## CaCu2MgP2 [#164]
r2SCAN results
density: 4.20 g/cm³
energy above competing phases: 31 meV/atom
cohesive energy: 3.81 eV/atom

## FeNi2Si2 [#164]
r2SCAN results
density: 6.31 g/cm³
cohesive energy: 4.93 eV/atom
states at Fermi level: 0.432 per eV per atom

## Co3La2 [#64]
r2SCAN results
density: 7.56 g/cm³
cohesive energy: 4.43 eV/atom
states at Fermi level: 0.69 per eV per atom

## As5Ni3Te [#31]
r2SCAN results
density: 7.23 g/cm³
energy above competing phases: 34 meV/atom
cohesive energy: 3.63 eV/atom
states at Fermi level: 0.38 per eV per atom

## CsHBr2 [P4/mmm]
r2SCAN results
density: 3.19 g/cm³
cohesive energy: 2.58 eV/atom

## AuO2Rb [#63]
r2SCAN results
density: 6.03 g/cm³
cohesive energy: 3.35 eV/atom
lab value: density = 6.2 g/cm³ (KCuO2 type, X-ray diffraction)

## ferroelectric KDP (H2KO4P)
r2SCAN+rVV10 results
density: 2.40 g/cm³
energy above competing phases: -25 meV/atom
cohesive energy: 4.57 eV/atom
lab value: H2KO4P (I-42d): density = 2.34 g/cm³ (single crystal)

## beta-Mg2Si, -3% strain applied along the [001] axis
PBEsol results
density: 2.057 g/cm³
mean distance to the nearest neighbour: 2.720 Å
shortest distance from Mg to its first shell of neighbours: 2.720 Å
longest distance from Mg to its first shell of neighbours: 2.720 Å
mean transverse strain: 0.563 %
lab value: unstrained Mg2Si (Fm-3m): density = 2 g/cm³ (300 K, X-ray)

## Cs4Cu2PdS6 [#12]
r2SCAN results
density: 3.80 g/cm³
cohesive energy: 3.35 eV/atom

## cubic perovskite CaCsF3
r2SCAN+rVV10 results
density: 4.22 g/cm³
energy above competing phases: -12 meV/atom
cohesive energy: 4.92 eV/atom

## BaSbF [Pnma]
r2SCAN+rVV10 results
density: 5.34 g/cm³
energy above competing phases: 70 meV/atom
cohesive energy: 4.46 eV/atom
states at Fermi level: 0.10 per eV per atom

## S6ScTb3 [#12]
r2SCAN results
density: 5.36 g/cm³
energy above competing phases: 12 meV/atom

## IrPb2 [#225]
r2SCAN results
density: 13.81 g/cm³
energy above competing phases: 90 meV/atom
cohesive energy: 4.16 eV/atom
states at Fermi level: 0.38 per eV per atom

## RhBi2 [P21/c]
PBE results
density: 11.36 g/cm³
energy above competing phases: -38 meV/atom
cohesive energy: 3.78 eV/atom
states at Fermi level: 0.233 per eV per atom
lab value: density = 11.86 g/cm³ (arsenopyrite, 298 K)

## MnAlC2 [P63/mmc]
r2SCAN results
density: 5.11 g/cm³
energy above competing phases: 460 meV/atom
cohesive energy: 5.21 eV/atom
states at Fermi level: 0.16 per eV per atom

## YRu2 [P63/mmc]
PBE results
density: 9.01 g/cm³
energy above competing phases: -127 meV/atom
cohesive energy: 6.20 eV/atom
states at Fermi level: 1.15 per eV per atom